Computed values

[r²SCAN+U] VSiO(PO4)2 (P4/ncc): one-dimensional rms displacement of V atoms at 0 K = 0.039 Å, one-dimensional rms displacement of Si atoms at 0 K = 0.042 Å, one-dimensional rms displacement of P atoms at 0 K = 0.040 Å, one-dimensional rms displacement of O atoms at 0 K = 0.060 Å
[r²SCAN] BiGa2S4 (P4/nnc): one-dimensional rms displacement of Bi atoms at 0 K = 0.037 Å, one-dimensional rms displacement of Ga atoms at 0 K = 0.046 Å, one-dimensional rms displacement of S atoms at 0 K = 0.054 Å